DFT results

AsCd₆Cs₃P₅Rb₃ in P31m, no. 157 | DFT (PBEsol) | unit cell volume (Z = 1): 554.0 Å³
Co₂EuSb₂ in I4/mmm, no. 139 | SevenNet-l3i5 (machine-learned potential) | unit cell volume: 205.0 Å³ | number of formula units Z: 2
AuInPd₂ in P4mm, no. 99 | MACE-MPA-0 (machine-learned potential) | unit cell volume (Z = 1): 70.80 Å³
vacancy-ordered double perovskite cesium chlorostannate | r2SCAN meta-GGA | unit cell volume (Z = 4): 1151 Å³ | volume per atom: 31.98 Å³
Fe4Te3Se in Imm2 | r²SCAN+rVV10 | unit cell volume: 382.6 Å³ | number of formula units Z: 2
HfMo₆Nb₅ in P4/mmm, no. 123 | r2SCAN meta-GGA | unit cell volume: 204.2 Å³ | number of formula units Z: 1
BaFeO3 in P63/mmc | PET-OMat-S (machine-learned potential) | unit cell volume: 139.8 Å³ | number of atoms in the cell: 10
Ti₃W in Amm2, no. 38 | DFT (PBEsol) | unit cell volume: 129.3 Å³ | number of atoms in the cell: 8
Al₅Ir₃Pt₂ in P4/mmm, no. 123 | r2SCAN meta-GGA | unit cell volume (Z = 1): 138.7 Å³ | volume per atom: 13.87 Å³
sodium hexachloroniobate(V) in P2₁/c, no. 14 | MACE-MPA-0+D3(BJ) (machine-learned potential) | unit cell volume (Z = 4): 834.6 Å³
LiScNiSn in F-43m | r2SCAN meta-GGA | unit cell volume (Z = 4): 248.6 Å³
InHF2 in P4/mmm | PET-MAD-S 1.6 (machine-learned potential) | unit cell volume (4 atoms): 64.76 Å³
MgS₅Sn₄ in R3̄m, no. 166 | N12 | unit cell volume (hexagonal axes): 680.4 Å³ | number of atoms in the cell: 30 | volume per atom: 22.68 Å³
Ge₄NiPd₂Pt in Pm, no. 6 | PET-OMat-S (machine-learned potential) | unit cell volume (8 atoms): 128.1 Å³
zinc blende Si₀.₅Ge₀.₅ | DFT-LDA | unit cell volume: 166.0 Å³ | number of atoms in the cell: 8 | volume per atom: 20.76 Å³
Hf₃O₈Sn in P4̄3m, no. 215 | DFT (PBEsol) | unit cell volume (Z = 1): 130.4 Å³